First-principles data

PBEsol gives orthorhombic MgZrZnSn intermetallic (Pmmm) a bulk resistivity at room temperature of 11 μΩ-cm.
r2SCAN predicts that tetragonal CaRh₂P₂ (calcium rhodium phosphide) (I4/mmm) has a bulk resistivity at room temperature of 63 μΩ-cm.